Crystal, Space group, System, Method, Remark, Result
tetradymite (Bi2Te2S), -, antisite Te on the Bi sublattice (Te_Bi), HSE06, further charges may be stable, transition level above valence band (+1/0) 0.78 eV; transition level below conduction band (+1/0) 0.00 eV
Ag3SbSe4, Pmn21, Sb on Ag's site, HSE06, "further charges may be stable; From another starting structure this defect rearranged the whole cell, so a lower form exists, its energies are upper limits, and its levels may be wrong", transition level above valence band (+2/+1) 0.82 eV; transition level below conduction band (+2/+1) 0.06 eV; transition level above valence band (+1/0) 0.86 eV; transition level below conduction band (+1/0) 0.01 eV
Mg2InSbN4, "Pmn21, No. 31", vacancy on the Sb sublattice (V_Sb), DD-RSH-CAM, further charges may be stable, transition level above valence band (+3/+2) 1.45 eV; transition level below conduction band (+3/+2) 1.24 eV; transition level above valence band (+2/+1) 1.75 eV; transition level below conduction band (+2/+1) 0.95 eV; transition level above valence band (+1/0) 2.67 eV; transition level below conduction band (+1/0) 0.03 eV
SrP2, "P21/c, No. 14", "C replacing P (C_P), reduced coordinates (0.16, 0.69, 0.33), position 4e", HSE06, -, transition level above valence band (+1/0) 0.14 eV; transition level below conduction band (+1/0) 1.31 eV; transition level above valence band (0/-1) 0.82 eV; transition level below conduction band (0/-1) 0.63 eV
Cu6NbVTe8, "P-42m, No. 111", Si replacing vanadium (Si_V), HSE06, -, transition level above valence band (0/-1) 0.24 eV; transition level below conduction band (0/-1) 1.11 eV
CaY2S4, Pnma, "Zr on Y's site, site 4c at 0.35 0.25 0.3", r²SCAN with HSE06 band edges, further charges may be stable, transition level above valence band (+1/0) 2.10 eV; transition level below conduction band (+1/0) 0.37 eV
h-boron nitride, "P63/mmc, No. 194", Al–B complex (Al_B–B_N), PBE0, Al_B–B_N(+4) may not be converged; Al_B–B_N(+3) may not be converged, transition level above valence band (+4/+3) 0.40 eV
SrSeO3, P21/c, Sr vacancy, HSE06, further charges may be stable, transition level above valence band (+2/0) 0.66 eV; transition level below conduction band (+2/0) 5.22 eV; transition level above valence band (0/-2) 1.07 eV; transition level below conduction band (0/-2) 4.82 eV
α-quartz silica, -, C–vacancy complex (C_O–V_O), r²SCAN, C_O–v_O(0) has rearranged away from the named sites; C_O–v_O(-1) has rearranged away from the named sites, transition level above valence band (0/-1) 3.55 eV
CuAu-ordered Ga0.5Al0.5N, "P-4m2, No. 115", antisite N on the Ga sublattice (N_Ga), HSE06, -, transition level above valence band (-1/-2) 3.84 eV; transition level below conduction band (-1/-2) 0.33 eV
HfAs2O7 (hafnium pyroarsenate), "P21/c, No. 14", As self-interstitial (As_i), DD-RSH-CAM, further charges may be stable, transition level above valence band (+3/+2) 4.09 eV; transition level below conduction band (+3/+2) 4.78 eV; transition level above valence band (+2/+1) 5.10 eV; transition level below conduction band (+2/+1) 3.78 eV; transition level above valence band (+1/0) 5.53 eV; transition level below conduction band (+1/0) 3.35 eV
rock-salt calcium selenide, -, H interstitial defect (H_i), HSE06, -, transition level above valence band (+1/-1) 1.76 eV; transition level below conduction band (+1/-1) 1.20 eV
Na3Sn2ClF6, "R-3c, No. 167", "vacancy on the Na sublattice (V_Na), 12c site (0, 0, 0.18)", r²SCAN with HSE06 band edges, -, transition level above valence band (0/-1) 1.66 eV; transition level below conduction band (0/-1) 2.57 eV
Bi14Mo5O36, "C2, No. 5", H interstitial defect (H_i), HSE06, further charges may be stable, transition level above valence band (+1/0) 2.80 eV; transition level below conduction band (+1/0) 0.84 eV; transition level above valence band (0/-1) 3.17 eV; transition level below conduction band (0/-1) 0.46 eV
BaAg2SnSeS3, "P1, No. 1", N replacing Se (N_Se), DD-RSH-CAM, -, transition level above valence band (0/-1) 0.04 eV; transition level below conduction band (0/-1) 1.65 eV
ScVO2(SeO3)2, "P21/c, No. 14", Mo replacing vanadium (Mo_V), r²SCAN with HSE06 band edges, -, transition level above valence band (0/-1) 3.79 eV; transition level below conduction band (0/-1) 0.17 eV
Ba3Sn2, "P43212, No. 96", B replacing Sn (B_Sn), HSE06, further charges may be stable, transition level above valence band (+1/0) 0.31 eV; transition level below conduction band (+1/0) 0.44 eV; transition level above valence band (0/-1) 0.53 eV; transition level below conduction band (0/-1) 0.23 eV
SnNb2O6, C2/c, "Cl on O's site, site 8f at 0.07 0.08 0.59", r²SCAN with HSE06 band edges, further charges may be stable, transition level above valence band (+1/0) 2.09 eV
Ba2ZnO3, C2/c, interstitial H, r²SCAN with HSE06 band edges, -, transition level above valence band (+1/-1) 2.87 eV; transition level below conduction band (+1/-1) 1.53 eV
YInF6, "Fm-3m, No. 225", Mg replacing Y (Mg_Y), HSE06, further charges may be stable, transition level above valence band (+1/-1) 1.52 eV; transition level below conduction band (+1/-1) 6.77 eV
Ba2GeTe2Se2, "P21/m, No. 11", Fe replacing Ge (Fe_Ge), HSE06, -, transition level above valence band (0/-1) 0.32 eV; transition level below conduction band (0/-1) 1.23 eV
CsTmZnTe3, "Cmcm, No. 63", Zr replacing Tm (Zr_Tm), HSE06, 4f levels left out, transition level above valence band (+1/0) 1.13 eV; transition level below conduction band (+1/0) 0.95 eV; transition level above valence band (0/-1) 1.98 eV; transition level below conduction band (0/-1) 0.11 eV
wurtzite-stannite copper cadmium germanium sulfide, "Pmn21, No. 31", Cr replacing Cu (Cr_Cu), r²SCAN with HSE06 band edges, -, transition level above valence band (+1/0) 0.92 eV; transition level below conduction band (+1/0) 0.75 eV
YScSe3, C2/m, "Co on Sc's site, site 2a at 0 0 0", r²SCAN+rVV10 with HSE06 band edges, -, transition level above valence band (0/-1) 0.56 eV; transition level below conduction band (0/-1) 0.88 eV; transition level above valence band (-1/-2) 1.41 eV; transition level below conduction band (-1/-2) 0.03 eV